According to r²SCAN, BaNi₂Sb₂ [C2/m, monoclinic] has a bulk resistivity times mean free path along the axis where the product is largest of 24.1 ×10⁻¹⁶ Ω m².
According to r²SCAN, NiIr₂Zn₄ [I4/mmm, tetragonal] has a bulk resistivity times mean free path along the axis where the product is largest of 30.3 ×10⁻¹⁶ Ω m².
According to r²SCAN, Ni₈Zn₂As [Immm, orthorhombic] has a bulk resistivity times mean free path along the axis where the product is largest of 18.6 ×10⁻¹⁶ Ω m².
At the r²SCAN level, Pd₅SiSb [P4/mmm, tetragonal] shows a bulk resistivity times mean free path along the axis where the product is largest of 16.8 ×10⁻¹⁶ Ω m².
According to r²SCAN, LaAgZn11 [C2/m] has a bulk resistivity times mean free path along the axis where the product is largest of 21.1 ×10⁻¹⁶ Ω m².
At the r²SCAN level, MnRu₃Ir₁₂ [P4/mmm, tetragonal] shows a bulk resistivity times mean free path along the axis where the product is largest of 11.6 ×10⁻¹⁶ Ω m² and a current spin polarisation P of 7 %.
At the r²SCAN level, La₃RhZn [Fmmm, orthorhombic] shows a bulk resistivity times mean free path along the axis where the product is largest of 27.7 ×10⁻¹⁶ Ω m² and a current spin polarisation P of -5 %.
According to r²SCAN, Sc₇Rh₂Bi₂ [Imm2, orthorhombic] has a bulk resistivity times mean free path along the axis where the product is largest of 151 ×10⁻¹⁶ Ω m².
At the r²SCAN level, Y6Cu2Au [Immm] shows a bulk resistivity times mean free path along the axis where the product is largest of 44.3 ×10⁻¹⁶ Ω m².
At the r2SCAN+rVV10 level, La₆SbSe₂S₃ [C2/m, monoclinic] shows a bulk resistivity times mean free path along the axis where the product is largest of 34.6 ×10⁻¹⁶ Ω m².
At the r²SCAN level, CaAu₁₁Ga [C2/m, monoclinic] shows a bulk resistivity times mean free path along the axis where the product is largest of 20.7 ×10⁻¹⁶ Ω m².
At the r²SCAN level, MnNi6Rh [P4/mmm] shows a bulk resistivity times mean free path along the axis where the product is largest of 8.36 ×10⁻¹⁶ Ω m² and a current spin polarisation P of 60 %.
According to r2SCAN+rVV10, Y₄AuBiSe₂ [P2/m, monoclinic] has a bulk resistivity times mean free path along the axis where the product is largest of 37.4 ×10⁻¹⁶ Ω m².
According to r²SCAN, Pd12Ag3Ge [P4/mmm] has a bulk resistivity times mean free path along the axis where the product is largest of 9.96 ×10⁻¹⁶ Ω m² and a current spin polarisation P of 4 %.
According to r²SCAN, CaAuGa₂ [Cmcm, orthorhombic] has a bulk resistivity times mean free path along the axis where the product is largest of 19.9 ×10⁻¹⁶ Ω m².
According to r²SCAN, TiPd₅Sb [P4/mmm, tetragonal] has a bulk resistivity times mean free path along the axis where the product is largest of 69.2 ×10⁻¹⁶ Ω m².